First-principles data

InGa4N5 [I-4m2] was studied in PET-OMat-S (machine-learned potential), where its unit cell volume equals 251.1 Å³ and its number of formula units Z equals 2.

Within r2SCAN+rVV10, monoclinic Ba$_{6}$Bi$_{2}$PSe [P2$_{1}$/c] is found to have a unit cell volume of 863.0 Å³ and a number of atoms in the cell of 20.

orthorhombic Mg$_{2}$GeSe$_{4}$ [Pnma] was studied in r2SCAN-L, where its unit cell volume equals 666.7 Å³, its number of formula units Z equals 4 and its volume per atom equals 23.81 Å³.

trigonal Bi$_{4}$GeTe$_{7}$ [P-3m1] was studied in PBE+D3, where its unit cell volume (12 atoms) equals 388.0 Å³.

tetragonal Ca$_{2}$IrNi$_{3}$P$_{4}$ [P-4m2] was studied in PET-OMat-S (machine-learned potential), where its unit cell volume (Z = 1) equals 149.5 Å³ and its volume per atom equals 14.95 Å³.

cubic Na$_{3}$LiCl$_{4}$ [Pm-3m] was studied in PET-MAD-S 1.6+D3(BJ) (machine-learned potential), where its unit cell volume equals 162.3 Å³ and its number of formula units Z equals 1.

Within PBEsol, Cu3Sb [R-3m] is found to have a unit cell volume (hexagonal axes) of 170.1 Å³ and a number of formula units Z of 3.

triclinic C$_{14}$H$_{14}$ClNO$_{2}$S [P-1] was studied in r2SCAN+rVV10, where its unit cell volume equals 640.9 Å³, its number of atoms in the cell equals 66 and its volume per atom equals 9.710 Å³.

Within RPBE, ThMn12-type TiBe$_{12}$ is found to have a unit cell volume (26 atoms) of 228.5 Å³.

Within MACE-MPA-0 (machine-learned potential), paraelectric LiNbO3 [R-3c] is found to have a unit cell volume (hexagonal axes, 30 atoms) of 334.9 Å³.

Ag3ZrSe4 [Pc] was studied in PET-OMat-S (machine-learned potential), where its unit cell volume equals 452.6 Å³ and its number of formula units Z equals 2.

Ta2NbCo9 [R-3m] was studied in MACE-MPA-0 (machine-learned potential), where its unit cell volume (hexagonal axes, 36 atoms) equals 438.5 Å³.

scheelite LuPO$_{4}$ was studied in r2SCAN, where its unit cell volume (Z = 4) equals 249.6 Å³.

chalcopyrite AgAlS$_{2}$ [I-42d] was studied in MACE-MPA-0+D3(BJ) (machine-learned potential), where its unit cell volume (16 atoms) equals 333.8 Å³ and its volume per atom equals 20.86 Å³.

Within r2SCAN+D3(BJ), tetragonal TiNbPdZn [P4mm] is found to have a unit cell volume (Z = 1) of 61.92 Å³ and a volume per atom of 15.48 Å³.

tetragonal Sc$_{2}$PBr$_{3}$ [P4/mmm] was studied in PBE, where its unit cell volume (Z = 1) equals 154.1 Å³.